DFT results

When NaTl2PaSe4 (P2/m, monoclinic) is calculated with hybrid DFT (HSE06), the calculated minimum vertical gap between the valence and conduction bands is 1.94 eV, the calculated SOC-corrected band gap is 1.22 eV and the calculated direct band gap with SOC is 1.64 eV.